Simulation summary

At the DFT-r2SCAN level, a (111)-oriented Ba3SnN surface (#123) shows a surface formation energy of 0.2 J m⁻².
According to DFT-PBEsol, the (110) surface of Nb5Mo4Al (P4/mmm) (9.1 Å film) has a surface formation energy of 2.6 J m⁻².
At the DFT-r2SCAN level, a (0001)-oriented CuZr4S8 surface (#156) shows a surface formation energy of 0.1 J m⁻².
According to DFT-HSE06, the (0001) surface of Ti2Pd2Sn (R-3m) (14.2 Å film) (remark: doubtful: it includes the strain energy of another functional's geometry) has a surface formation energy of 1.9 J m⁻².
According to DFT-r2SCAN, a (112)-oriented NbCuSi2 surface (#129) has a surface formation energy of 2.0 J m⁻².
According to DFT-r2SCAN, a (10-11)-oriented OsAl3 surface (#194) has a surface formation energy of 1.9 J m⁻².
According to DFT-r2SCAN, the (112) surface of TaW3B4 (Cm) has a surface formation energy of 2.7 J m⁻².
At the DFT-r2SCAN level, a (100)-oriented NaLiHgO2 surface (#129) shows a surface formation energy of 0.2 J m⁻².